## MgScCo₄ (#216)
OFR2 results
magnetic moment: 4.75 μB per formula unit

## Sr(OH)F (#186)
r²SCAN+rVV10 results
magnetic moment: 0.00 μB per formula unit

## BaMnO₃ (#186)
SCAN results
remark: in its own antiferromagnetic order
magnetic moment: 0.00 μB per formula unit

## BaHfCl₆ (#148)
DFT-PBE results
magnetic moment: 0.00 μB per formula unit

## MgCoSn₄ (#123)
DFT-r2SCAN results
magnetic moment: 0.00 μB per formula unit

## Co4NiIrCu2 (P2/m)
DFT (LDA) results
remark: another spin order may be lower
magnetic moment: 6.54 μB per formula unit

## Heusler MnCo2Si (Fm-3m)
PBEsol+SOC results
magnetic moment: 5.00 μB per formula unit

## GdRh₅H₄ (#66)
DFT-r2SCAN results
magnetic moment: 7.09 μB per formula unit

## MgSnCoF6 (P312)
DFT-HSE06 results
remark: other calculations of this phase find no net moment
magnetic moment: 3.00 μB per formula unit

## CaAuIn₂ (#63)
DFT-r2SCAN results
magnetic moment: 0.00 μB per formula unit

## Mn₂FeMoO₆ (#146)
DFT-HSE06 results
remark: doubtful: the run may have ended in a false, metastable or unconverged electronic or spin state
magnetic moment: 10.0 μB per formula unit

## Cr₄Rh₃Ir₂ (#12)
DFT-r2SCAN results
magnetic moment: 0.00 μB per formula unit

## Ta₄BC₃ (#63)
DFT-PBEsol results
magnetic moment: 0.00 μB per formula unit

## LuFeI (P-3m1)
r²SCAN+rVV10 results
remark: the magnetic order is undecided
magnetic moment: 1.19 μB per formula unit

## EuYB₂O₆ (#225)
DFT-r2SCAN results
magnetic moment: 6.0 μB per formula unit

## In₃AsTe₃ (#25)
DFT-r2SCAN results
magnetic moment: 0.00 μB per formula unit

## TlCr₂RuO₈ (#12)
DFT-r2SCAN results
magnetic moment: 0.00 μB per formula unit

## CrPt3Se8 (C2/m)
vdW-DF-cx results
remark: another spin order may be lower
magnetic moment: 2.74 μB per formula unit

## Fe3Si (Pm-3n)
DFT (LDA) results
magnetic moment: 5.33 μB per formula unit

## 3R-NbSe₂
r²SCAN+rVV10 results
remark: the magnetic order is undecided
magnetic moment: 0.89 μB per formula unit

## Rb₂Ba₂NpO₆ (#12)
r²SCAN+U results
magnetic moment: 1.00 μB per formula unit

## pyrochlore Lu₂V₂O₇
DFT-HSE06 results
magnetic moment: 2.00 μB per formula unit

## Sr2CuGe2O7 (P-421m)
DFT-HSE06 results
remark: other calculations of this phase find no net moment
magnetic moment: 1.00 μB per formula unit

## Pd₂MnSn (#225)
r²SCANh results
magnetic moment: 4.51 μB per formula unit

## TiRhCoGa (#216)
DFT-PBEsol results
remark: not the ground state
magnetic moment: 0.89 μB per formula unit

## InN
DFT-r2SCAN results
magnetic moment: 0.00 μB per formula unit

## Hf₂GeSiO₈ (#2)
DFT-r2SCAN results
magnetic moment: 0.00 μB per formula unit

## Rb₂O₂ (#64)
DFT-r2SCAN results
magnetic moment: 0.00 μB per formula unit

## Ti₃W₂C₅ (#166)
DFT-r2SCAN results
magnetic moment: 0.00 μB per formula unit

## TiTe2 (I4/mmm)
DFT (LDA) results
remark: another spin order may be lower
magnetic moment: 1.29 μB per formula unit

## Fe₃Ni₆Ge (#11)
DFT-r2SCAN results
magnetic moment: 12.08 μB per formula unit

## AlV₄O₈ (#160)
r²SCAN+U results
magnetic moment: 0.00 μB per formula unit